Simulation summary

Formula  Space group  Functional  Remark  Result
CuFeSb  #12  r2SCAN  -  cell volume (Z = 4) 198.1 Å³; volume per atom 16.51 Å³
Bi4Ni3PdZr3  #6  SOGGA  -  cell volume 219.6 Å³; number of formula units Z 1
B20 CoSi  #198  vdW-DF-cx  -  cell volume (Z = 4) 86.32 Å³
K6BiAs  P4/mmm  LDA  -  cell volume (Z = 1) 263.3 Å³
BeZn2P2  P42/nmc  r2SCAN  -  cell volume (40 atoms) 668.4 Å³
CuRuCeP2  #129  r2SCAN  -  cell volume (10 atoms) 167.5 Å³
WK2Cl6  #225  PBE  -  cell volume (Z = 4) 996.2 Å³; volume per atom 27.67 Å³
SnPt2La6  #71  r2SCAN  -  cell volume (Z = 4) 1137 Å³
SrMg5Se6  C2/m  HSE06  -  cell volume (Z = 2) 529.3 Å³; volume per atom 22.05 Å³
In2PSb  #166  r2SCAN  -  cell volume (hexagonal axes) 292.4 Å³; number of atoms in the cell 12
CoAgCl3  #36  PET-OMat-S+D3(BJ) (machine-learned potential)  not the ground state  cell volume 467.5 Å³; number of formula units Z 4; volume per atom 23.38 Å³
MoCa5N5  #57  r2SCAN  -  cell volume 700.9 Å³; number of atoms in the cell 44; volume per atom 15.93 Å³
VNbTi2O8  #47  PBE  -  cell volume (12 atoms) 130.7 Å³; volume per atom 10.90 Å³
ZnZr2Mg2  #139  PBEsol  -  cell volume 200.7 Å³; number of formula units Z 2
VK3Br5  #193  r²SCAN+U  -  cell volume 547.0 Å³; number of atoms in the cell 18
AlAu  #11  r2SCAN  -  cell volume (8 atoms) 136.8 Å³; volume per atom 17.10 Å³